Simulation summary

compound, space group, theory, result
Cd5S2Te3, "I-4m2, no. 119", r2SCAN, conventional cell volume 619.1 Å³; number of formula units Z 2
zinc-blende gallium mononitride, "F-43m, no. 216", PBE0, volume of the unit cell 90.96 Å³; number of formula units Z 4
Ni12Ga4B, "Im-3m, no. 229", r2SCAN, conventional cell volume (34 atoms) 369.2 Å³
Cu3SiO5, "Pc, no. 7", r2SCAN, volume of the unit cell (Z = 8) 845.3 Å³
TaNb3C5, "Cm, no. 8", PBEsol, unit cell volume 213.2 Å³; number of formula units Z 2
LiAgO, "I4/mmm, no. 139", r2SCAN, unit cell volume (24 atoms) 316.3 Å³
Zn3O2Te, "I4/mmm, no. 139", r²SCAN+rVV10, unit cell volume 172.2 Å³; number of atoms in the cell 12
TlLuCo2O6, "Pmc21, no. 26", r2SCAN, unit-cell volume (20 atoms) 203.8 Å³
antifluorite rubidium(I) oxide, "Fm-3m, no. 225", optB88-vdW, unit cell volume 311.8 Å³; number of formula units Z 4
Pt3Zr(SO4)4, "P1, no. 1", r2SCAN, unit-cell volume 305.3 Å³; number of formula units Z 1
Ag2LaSi2, "P4/mmm, no. 123", WC, unit cell volume (Z = 1) 97.54 Å³
RhCo, "P-6m2, no. 187", MACE-MPA-0 (machine-learned potential), unit cell volume (Z = 1) 25.78 Å³
Sc3CoAl3Ga2, "P-62m, no. 189", MACE-MPA-0 (machine-learned potential), unit-cell volume 154.0 Å³; number of atoms in the cell 9
Li2Mg2SbBi, "P4mm, no. 99", PBEsol+D3, unit cell volume (Z = 1) 142.1 Å³
natrite (disodium carbonate), -, PBE, cell volume V 288.0 Å³; number of formula units Z 4
Mg7In2, P-31m, r2SCAN, cell volume (9 atoms) 205.6 Å³